According to DFT (r2SCAN), Ba2AuP(11-20) [#160] (4.6 Å film) has a surface electron affinity of 1.7 eV.